{"compound": "CuH10C10P2O2I", "space_group": "C2", "system": "free holes", "method": "HSE06+SOC", "S (300 K, doping 1e+18 cm⁻³) [μV K⁻¹]": 625, "S (300 K, doping 1e+19 cm⁻³) [μV K⁻¹]": 427, "S (300 K, doping 1e+20 cm⁻³) [μV K⁻¹]": 227, "S (300 K, doping 1e+21 cm⁻³) [μV K⁻¹]": 19}
{"compound": "TiGeO3", "space_group": "I4/m", "system": "free holes", "method": "HSE06+SOC", "S (300 K, doping 1e+18 cm⁻³) [μV K⁻¹]": 513, "S (300 K, doping 1e+19 cm⁻³) [μV K⁻¹]": 317, "S (300 K, doping 1e+20 cm⁻³) [μV K⁻¹]": 144, "S (300 K, doping 1e+21 cm⁻³) [μV K⁻¹]": 70}
{"compound": "Ag3AsO4", "space_group": "C2/c", "system": "electrons", "method": "HSE06+SOC", "S (300 K, doping 1e+18 cm⁻³) [μV K⁻¹]": -396, "S (300 K, doping 1e+19 cm⁻³) [μV K⁻¹]": -205, "S (300 K, doping 1e+20 cm⁻³) [μV K⁻¹]": -64}
{"compound": "Bi2Se2S", "space_group": "Immm", "system": "free holes", "method": "HSE06+SOC", "S (300 K, doping 1e+18 cm⁻³) [μV K⁻¹]": 255, "S (300 K, doping 1e+19 cm⁻³) [μV K⁻¹]": 192, "S (300 K, doping 1e+20 cm⁻³) [μV K⁻¹]": 112, "S (300 K, doping 1e+21 cm⁻³) [μV K⁻¹]": 39}
{"compound": "Ca3Ta4O12F2", "space_group": "R-3m", "system": "electrons", "method": "r²SCAN+SOC", "S (300 K, doping 1e+18 cm⁻³) [μV K⁻¹]": -552, "S (300 K, doping 1e+19 cm⁻³) [μV K⁻¹]": -359, "S (300 K, doping 1e+20 cm⁻³) [μV K⁻¹]": -196, "S (300 K, doping 1e+21 cm⁻³) [μV K⁻¹]": -75}
{"compound": "Pb2BO3Br", "space_group": "P321", "system": "free holes", "method": "HSE06+SOC", "S (300 K, doping 1e+18 cm⁻³) [μV K⁻¹]": 632, "S (300 K, doping 1e+19 cm⁻³) [μV K⁻¹]": 435, "S (300 K, doping 1e+20 cm⁻³) [μV K⁻¹]": 247, "S (300 K, doping 1e+21 cm⁻³) [μV K⁻¹]": 104}
{"compound": "Sb3AsS6", "space_group": "Pmc21", "system": "free holes", "method": "HSE06+SOC", "S (300 K, doping 1e+18 cm⁻³) [μV K⁻¹]": 620, "S (300 K, doping 1e+19 cm⁻³) [μV K⁻¹]": 422, "S (300 K, doping 1e+20 cm⁻³) [μV K⁻¹]": 230, "S (300 K, doping 1e+21 cm⁻³) [μV K⁻¹]": 57}
{"compound": "Ca5Ge3O11", "space_group": "P-1", "system": "holes", "method": "HSE06+SOC", "S (300 K, doping 1e+18 cm⁻³) [μV K⁻¹]": 678, "S (300 K, doping 1e+19 cm⁻³) [μV K⁻¹]": 479, "S (300 K, doping 1e+20 cm⁻³) [μV K⁻¹]": 282, "S (300 K, doping 1e+21 cm⁻³) [μV K⁻¹]": 92}